Computed values

the potassium mercury fluoride K6Hg3F14 (P3) was studied in r²SCAN, where its average volume of potassium atoms by Bader partitioning equals 19.7 Å^3, its average volume of mercury atoms by Bader partitioning equals 20.9 Å^3 and its average volume of fluorine atoms by Bader partitioning equals 17.6 Å^3. Within r²SCAN+rVV10, Y4SbTe7 (P-4m2) is found to have an average volume of yttrium atoms by Bader partitioning of 16.4 Å^3, an average volume of antimony atoms by Bader partitioning of 30.4 Å^3 and an average volume of tellurium atoms by Bader partitioning of 35.4 Å^3. Within r²SCAN+rVV10, CeSeBr (P2_1/c) is found to have an average volume of cerium atoms by Bader partitioning of 21.2 Å^3, an average volume of selenium atoms by Bader partitioning of 35.6 Å^3 and an average volume of bromine atoms by Bader partitioning of 37.3 Å^3. Within r²SCAN, CeNi3In6 intermetallic (Pmmn) is found to have an average volume of cerium atoms by Bader partitioning of 22.8 Å^3, an average volume of nickel atoms by Bader partitioning of 15.2 Å^3 and an average volume of indium atoms by Bader partitioning of 21.8 Å^3. Within r²SCAN+rVV10, the lanthanum nickel antimonide La4Ni3Sb8 (I-42m) is found to have an average volume of lanthanum atoms by Bader partitioning of 22.7 Å^3, an average volume of nickel atoms by Bader partitioning of 14.8 Å^3 and an average volume of antimony atoms by Bader partitioning of 31.3 Å^3. LaPtAu4 intermetallic (R3m) was studied in r²SCAN, where its average volume of lanthanum atoms by Bader partitioning equals 19.5 Å^3, its average volume of platinum atoms by Bader partitioning equals 19.7 Å^3 and its average volume of gold atoms by Bader partitioning equals 20.0 Å^3. Within r²SCAN, Ca2Au3 (Immm) is found to have an average volume of calcium atoms by Bader partitioning of 13.9 Å^3 and an average volume of gold atoms by Bader partitioning of 29.3 Å^3. Ta5Mn6Al intermetallic (Immm) was studied in r²SCAN, where its average volume of tantalum atoms by Bader partitioning equals 14.4 Å^3, its average volume of manganese atoms by Bader partitioning equals 14.2 Å^3 and its average volume of aluminum atoms by Bader partitioning equals 8.7 Å^3.